Computed values

[r2SCAN+rVV10] La4N2TeSe2 (space group C2/m, monoclinic): effective mass of holes at 28° to the ab-plane normal = 0.43 m0, b-axis hole mass mh,b = 2.7 m0, hole mass 8° off [10−1] = 10 m0
[r2SCAN+rVV10] AgMgGaSe3 (space group Cm): b-axis hole mass mh,b = 0.31 m0, hole band mass in a direction inclined at 10° to [001] = 2.7 m0, m* of holes at 10° from the normal to (100) = 8.1 m0
[r2SCAN meta-GGA] Al2Mg5Ca6Si11O36 (space group P1, triclinic): mh* (5° from b) = 12 m0
[r2SCAN+U+rVV10] MnNaCsBr4 (space group P21/m, monoclinic): b-axis hole mass mh,b = 0.56 m0